DFT results

Crystal, Space group, Functional, Heat capacity at 50 K and constant volume [J/(mol K)], Heat capacity at 100 K and constant volume [J/(mol K)], Heat capacity at 200 K and constant volume [J/(mol K)], Heat capacity at 298 K and constant volume [J/(mol K)], Heat capacity at 600 K and constant volume [J/(mol K)], Heat capacity at 1000 K and constant volume [J/(mol K)], experiment
cubic CdO₂, "Pa3̄, no. 205", r²SCAN, 13.5, 30.3, 51.3, 60.6, 70.2, 72.9, -
BiCs₂Na, "P6₃/mmc, no. 194", r2SCAN+rVV10, 72.0, 90.8, 97.2, 98.8, 99.6, 99.6, -
Heusler AlPd₂Sc, -, r²SCAN, 34.0, 64.8, 87.6, 94.0, 98.4, 99.2, -
La₃Sb₅Zr, "P6₃/mcm, no. 193", r2SCAN+rVV10, 107.1, 180.0, 211.5, 218.7, 223.2, 224.1, -
MgCl₂·2H₂O, "C2/m, no. 12", r2SCAN+rVV10, 29.7, 72.0, 120.6, 144.0, 171.0, 187.2, heat capacity = 38 cal/(mol K) for MgCl2(H2O)2 (298 K)
NdBi2O4Cl, P4/mmm, r²SCAN, 48.8, 95.2, 148.0, 171.2, 191.2, 196.8, -
FFeNbO₃, "P2₁/m, no. 11", r2SCAN+U, 19.2, 54.6, 97.2, 117.6, 139.2, 145.8, -
Ga₂NiTe₄, "P1, no. 1", r2SCAN+rVV10, 75.6, 128.1, 160.3, 168.0, 172.9, 174.3, -
GaSiSe, R-3m, r2SCAN+rVV10, 18.3, 39.3, 59.1, 66.6, 72.6, 74.1, -
Se₃Ti, "P2₁/m, no. 11", r2SCAN+rVV10, 31.6, 63.6, 86.8, 93.6, 98.0, 99.2, -
ordered Sr₀.₂₅Ca₀.₇₅TiO₃, "Pm, no. 6", r²SCAN, 12.5, 40.0, 79.0, 98.0, 116.5, 121.5, -
Ac₂CN₂S₂, "C2/m, no. 12", r²SCAN, 39.9, 85.4, 125.3, 140.0, 158.2, 166.6, -
CoSO4·H2O, C2/c, r2SCAN+U, 19.8, 54.0, 99.0, 127.8, 173.7, 196.2, -
Ca₂F₈Mo, "C2/m, no. 12", r2SCAN+U, 35, 101, 191, 230, 262, 270, -
ordered Sr₀.₅Ca₀.₅F₂, "R3̄m, no. 166", r²SCAN, 9.9, 33.3, 58.5, 66.6, 72.6, 74.1, -
Ca₂K₃O₆Ru, "C2/m, no. 12", r²SCAN, 37, 110, 208, 250, 286, 294, -